## Au4HfPd (C2/m)
r2SCAN results
elastic constant (C44): 34.2 GPa
elastic constant (C55): 49.5 GPa
elastic constant (C66): 52.2 GPa
elastic constant (C15): 18.8 GPa
elastic constant (C25): -13.1 GPa
elastic constant (C35): 3.5 GPa

## SrLaCu2Al12 (I4/mmm), on the lattice of SrLaCu2Ga12
AM05 results
density of states within about 0.4 eV of the Fermi level: 0.264 states/eV per atom

## FeO3 (Pm-3m)
r2SCAN results
volume: 11.8 Å³/atom

## O4PtS (Ibam)
r2SCAN+rVV10 results
exfoliation energy: 19.5 meV/Å²
exfoliation energy: 58 meV/atom
layer ionisation energy: 7.27 eV

## Ca8Mg2Ir (C2/m), 193Ir Mössbauer spectrum
r2SCAN results
isomer shift against Ir metal (Ir): 1.99 mm/s

## CsCdBiCl6 (P312)
r2SCAN results
volume: 36.4 Å³/atom

## BaCs2O7P2 (P21/c)
r2SCAN shifted to the HSE06 gap results
refractive index at 589 nm (perpendicular to the ab plane): 1.61
refractive index at 589 nm (along b): 1.64
refractive index at 589 nm (along a): 1.64

## MgBeTe2 (I-42d)
r2SCAN+U results
shear modulus: 23 GPa
Young's modulus: 60 GPa

## Pd2V (Immm), (110) slab, terminated by Pd2V over Pd2V
r2SCAN results
outer atoms move out from slab middle (Pd): -0.01 Å
outer atoms move out from slab middle (V): -0.06 Å

## C3Ga3Mo2Ta4 (C2/c)
r2SCAN results
plasma frequency: 3.58 eV
rms Fermi velocity: 4.10 ×10⁵ m/s
resistivity times mean free path: 16.9 ×10⁻¹⁶ Ω m²
lowest plasma frequency: 2.36 eV
highest plasma frequency: 4.14 eV
resistivity times mean free path along best axis: 13.1 ×10⁻¹⁶ Ω m²

## HfMgPtZn (P42/mmc), +3.6% equibiaxial strain in (001)
r2SCAN results
density of states within about 0.2 eV of the Fermi level: 0.392 states/eV per atom
mean in-plane stress, positive in tension: 3.859 GPa

## Au3LaSr (Cmcm)
r2SCAN+rVV10 results
remark: doubtful: it includes the strain energy of another functional's geometry
energy of formation: -0.80 eV/atom

## In2GaB2N5 (Cm)
PBEsol results
mean electron mass: 0.22 m_e

## Cs2O2 (Immm)
HSE06 results
calculated band gap: 3.14 eV

## Fm-3m ZrO2(111) on P63/mmc GaS(0001)
r2SCAN+rVV10 with HSE06 band edges results
valence offset (film less substrate): -1.14 eV
conduction offset (film less substrate): 1.58 eV

## Ag2EuIn4Na (Amm2)
r2SCAN results
states at the Fermi level: 0.42 per eV per atom